Simulation summary

- YLa3Se4 [Cmmm]: r²SCAN+rVV10 lanthanum 5d occupation number per atom 2.2, lanthanum 4f occupation number per atom 0.2, band center ε_4f − EF of occupied La states -2.25 eV, yttrium 4d occupation number per atom 2.0, selenium 4p occupation number per atom 4.5, band center ε_4p − EF of occupied Se states -4.64 eV